{"compound": "cubic ZnSe", "system": "+3% (110) biaxial strain, out-of-plane dimension fixed", "method": "DFT (PBEsol)", "computed band gap [eV]": 0.90, "observed": "ZnSe (F-43m): band gap = 2.7 eV (p-type)"}
{"compound": "tetragonal ordered Ge0.75Si0.25", "space_group": "#115", "method": "MS2", "computed band gap [eV]": 0.70}
{"compound": "orthorhombic LuO(NO3)", "space_group": "#39", "method": "HSE06 hybrid DFT", "computed band gap [eV]": 4.51}
{"compound": "orthorhombic Sr2HfTe4", "space_group": "#55", "method": "HSE06 hybrid DFT", "computed band gap [eV]": 1.02}
{"compound": "rhombohedral LiBiTe2", "space_group": "#166", "method": "evGW0", "computed band gap [eV]": 1.66}
{"compound": "hexagonal Er5Ga3", "space_group": "#193", "method": "r2SCAN meta-GGA", "remark": "4f levels left out", "computed band gap [eV]": 0.00}
{"compound": "triclinic ordered As2Te0.5Se2.5", "space_group": "#1", "method": "HSE06 hybrid DFT", "computed band gap [eV]": 1.30, "observed": "As2Te0.5Se2.5 (alloy, amorphous): optical gap = 1.13 eV (298 K, photon energy where absorption coefficient is about 8 cm-1, optical transmission)"}
{"compound": "monoclinic ordered Sn1.5Ge0.5SiN4", "space_group": "#6", "system": "+3% (001) biaxial strain", "method": "HSE06@PBE", "computed band gap [eV]": 2.47}
{"compound": "Cu2IBr", "space_group": "P-4m2", "method": "HSE06 hybrid DFT", "computed band gap [eV]": 2.35}
{"compound": "orthorhombic AlOI", "space_group": "#29", "method": "HSE06 with spin-orbit coupling", "computed band gap [eV]": 2.51}
{"compound": "cubic Tl3TaTe4", "space_group": "#217", "method": "r2SCAN meta-GGA", "computed band gap [eV]": 1.78}
{"compound": "hexagonal LaIr3Si2", "space_group": "#191", "method": "DFT (PBE)", "computed band gap [eV]": 0.00}